Calculated properties

When Li vacancy in Li8TaNb7O24 (R3) (site 3a at 0 0 0) is calculated with r2SCAN with HSE06 band edges, the number of unpaired spins in charge state +2 is 1, the number of unpaired spins in charge state +1 is 0.00 and the number of unpaired spins in charge state -1 is 0.00.
When a nitrogen vacancy (V_N) in orthorhombic Y4N2S3 (Pnnm, no. 58) is calculated with r2SCAN with HSE06 band edges (remark: further charges may be stable), the number of unpaired spins in charge state +3 is 0.00, the number of unpaired spins in charge state +2 is 1 and the number of unpaired spins in charge state +1 is 2.